Simulation summary

compound, space group, functional, result
orthorhombic AuScOSe, Cmme, DFT (PBEsol), unit cell volume (Z = 4) 267.0 Å³; volume per atom 16.69 Å³
triclinic Rh2Cl2I3Br, P1, rVV10, cell volume V 232.2 Å³; number of formula units Z 1
matlockite (lead chlorofluoride), P4/nmm, HSE06+D3, volume of the unit cell (6 atoms) 119.2 Å³
tetragonal CrTiN, P4/nmm, DFT (r2SCAN), unit cell volume 61.67 Å³; number of atoms in the cell 6
tetragonal MoHfSe5, I4mm, DFT (PBEsol), unit cell volume 552.8 Å³; number of formula units Z 2
hexagonal Fe3MnBaKO7, P63, r²SCAN+U, unit-cell volume (Z = 2) 335.9 Å³; volume per atom 12.92 Å³
orthorhombic SnGe, Imm2, DFT (PBEsol), unit cell volume 456.8 Å³; number of formula units Z 8
tetragonal Mg3FeLu4, P4/mmm, r²SCAN+rVV10, unit cell volume (8 atoms) 185.5 Å³
In3As2P, Cm, DFT (PBE), unit-cell volume 342.5 Å³; number of formula units Z 2
monoclinic RaSi5PN9, Cm, DFT (r2SCAN), unit cell volume 379.2 Å³; number of formula units Z 2
cubic Zn4FeTi, F-43m, DFT (r2SCAN), volume of the conventional unit cell (Z = 4) 335.0 Å³
orthorhombic Bi2ZnCdBa, Cmc21, DFT (r2SCAN), volume of the conventional unit cell (20 atoms) 639.4 Å³; volume per atom 31.97 Å³